DFT results

[PBEsol+DMFT] face-centered cubic Rh: largest lasting magnetic moment of any d shell in the paramagnetic regime = 0.124 Bohr magnetons, maximum short-time (τ = 0) d-shell moment = 1.327 Bohr magnetons, effective mass enhancement = 1.226
[PET-OMat-S (machine-learned potential)] Ta3Mo4 in I4mm: compression modulus = 226 GPa
[SevenNet-l3i5 (machine-learned potential)] ZnAlNO in No. 29: polycrystalline shear modulus in the Voigt-Reuss-Hill approximation = 72.68 GPa, aggregate Young's modulus Y (VRH) = 189.0 GPa, Hill-averaged Poisson ratio = 0.300, speed of sound (longitudinal, polycrystalline) = 7.570 km s⁻¹, isotropic aggregate V_S = 4.043 km s⁻¹, θ_D from the mean sound velocity = 597.0 K
[r²SCAN] Sr3Cu2Ga2 in No. 57: partial DOS of Sr 4d states at E_F per eV and Sr atom = 0.48, partial DOS of Cu 3d states at E_F per eV and Cu atom = 0.12, partial DOS of Ga 4s states at E_F per eV and Ga atom = 0.019, partial DOS of Ga 4p states at E_F per eV and Ga atom = 0.81